DFT results

Zn3CdBi2P2N8 (space group P1, no. 1)
functional: r2SCAN
lowest optical phonon at the zone centre (negative if imaginary): 76.72 cm⁻¹

MgMnSi (space group P4/nmm, no. 129)
functional: rVV10
remark: not the ground state
lowest optical phonon at the zone centre (negative if imaginary): 173.5 cm⁻¹